Computed values

zinc-blende gallium antimonide, Si–vacancy defect pair (Si_Sb–V_Sb) by HSE06 hybrid DFT (remark: Si_Sb–v_Sb(-2) can rearrange into a lower defect; the host may rearrange around Si_Sb–v_Sb(-2); Si_Sb–v_Sb can rearrange into a lower defect) => metastable (-/2-) charge transition level above the VBM 0.50 eV, metastable (-/2-) charge transition level below the CBM 0.26 eV
m-hafnium oxide, Ba–N defect pair (Ba_Hf–N_O) by HSE06 hybrid DFT (remark: Ba_Hf–N_O(0) has rearranged away from the named sites; the host may rearrange around Ba_Hf–N_O(0)) => metastable (+/0) charge transition level above the VBM 1.99 eV, metastable (+/0) charge transition level below the CBM 3.70 eV, metastable (0/-) charge transition level above the VBM 1.94 eV, metastable (0/-) charge transition level below the CBM 3.75 eV
beta-Ga2O3 (space group C2/m), F on O's site next to S on O's site by HSE06 hybrid DFT => metastable (4+/3+) charge transition level above the VBM 0.31 eV, metastable (4+/3+) charge transition level below the CBM 3.87 eV, metastable (3+/2+) charge transition level above the VBM 1.81 eV, metastable (3+/2+) charge transition level below the CBM 2.37 eV, metastable (2+/+) charge transition level above the VBM 0.68 eV, metastable (2+/+) charge transition level below the CBM 3.50 eV
wurtzite GaN (space group P63mc), Be on Ga's site next to Be on Ga's site by HSE06 hybrid DFT (remark: the host may rearrange around Be_Ga–Be_Ga(+1)) => metastable (+/0) charge transition level above the VBM 0.66 eV, metastable (+/0) charge transition level below the CBM 2.53 eV
hafnon (hafnium silicate), P–vacancy defect pair (P_Si–V_Hf) by HSE06 hybrid DFT (remark: the host may rearrange around P_Si–v_Hf(+1); P_Si–v_Hf can rearrange into a lower defect) => metastable (+/0) charge transition level above the VBM 1.56 eV, metastable (+/0) charge transition level below the CBM 5.68 eV
zinc-blende gallium phosphide, P monovacancy by r2SCAN meta-GGA (remark: v_P(-3) can rearrange into a lower defect; v_P can rearrange into a lower defect; a lower state of v_P(-3) may be missing) => metastable (2-/3-) charge transition level above the VBM 1.73 eV
monoclinic zirconia (space group P2_1/c), Si–Ta defect pair (Si_Zr–Ta_Zr) by PBE0 => metastable (+/0) charge transition level above the VBM 5.12 eV, metastable (0/-) charge transition level above the VBM 5.06 eV
ordered Hf0.5Zr0.5O2 (space group Pc), Y–vacancy defect pair (Y_Zr–V_O), an ordered alloy by r2SCAN meta-GGA => metastable (-/2-) charge transition level above the VBM 4.49 eV, metastable (2-/3-) charge transition level above the VBM 4.43 eV
rutile GeO2 (space group P42/mnm), vacancy of O next to interstitial H by r2SCAN meta-GGA (remark: the atom fills the vacancy) => metastable (2+/+) charge transition level above the VBM -0.02 eV
wurtzite aluminum nitride, C–Ti defect pair (C_N–Ti_Al) by r2SCAN meta-GGA => metastable (3+/2+) charge transition level above the VBM -0.90 eV
zinc-blende cadmium telluride (space group F-43m), Te monovacancy by r2SCAN meta-GGA => metastable (+/0) charge transition level above the VBM 0.27 eV
CuAu-type In0.5Ga0.5As, C–C defect pair (C_As–C_As), an ordered alloy by HSE06 hybrid DFT (remark: the host may rearrange around C_As–C_As(0)) => metastable (+/0) charge transition level above the VBM 0.40 eV, metastable (+/0) charge transition level below the CBM 0.23 eV